Simulation summary

- cubic Zn₂Sn₃O₈ (P4₃32, #212): G0W0 with spin-orbit coupling calculated band gap 3.98 eV
- rhombohedral GaBO₃ (101̄4)/monoclinic CaTiSiO₅ (100) heterojunction: r2SCAN+rVV10 with HSE06 band edges valence-band edge of GaBO₃ above that of CaTiSiO₅ 0.05 eV, conduction-band edge of GaBO₃ above that of CaTiSiO₅ 1.62 eV